La₂IrZn₂ (No. 12) by DFT (r2SCAN) -> average QTAIM atomic volume of La 24.5 Å3, average QTAIM atomic volume of Ir 26.5 Å3, average QTAIM atomic volume of Zn 21.7 Å3
FeCo₇ (No. 65) by DFT (r2SCAN) -> average QTAIM atomic volume of Fe 10.6 Å3, average QTAIM atomic volume of Co 11.0 Å3
Cu₆Au₂Zn (No. 12) by DFT (r2SCAN) -> average QTAIM atomic volume of Cu 11.9 Å3, average QTAIM atomic volume of Au 19.1 Å3, average QTAIM atomic volume of Zn 11.7 Å3
Pt2AgAu (C2/m) by DFT (r2SCAN) -> average QTAIM atomic volume of Pt 17.1 Å3, average QTAIM atomic volume of Ag 14.4 Å3, average QTAIM atomic volume of Au 16.9 Å3
PtGa₅ (No. 140) by DFT (r2SCAN) -> average QTAIM atomic volume of Pt 21.6 Å3, average QTAIM atomic volume of Ga 16.2 Å3
Sc2Co3Ga4 (Fmmm) by DFT (r2SCAN) -> average QTAIM atomic volume of Sc 11.1 Å3, average QTAIM atomic volume of Co 14.3 Å3, average QTAIM atomic volume of Ga 17.3 Å3
Ca₅Ge₄ (No. 12) by DFT (r2SCAN) -> average QTAIM atomic volume of Ca 15.8 Å3, average QTAIM atomic volume of Ge 38.1 Å3
Mg8RuCu2 (Immm) by DFT (r2SCAN) -> average QTAIM atomic volume of Mg 7.5 Å3, average QTAIM atomic volume of Ru 57.2 Å3, average QTAIM atomic volume of Cu 40.6 Å3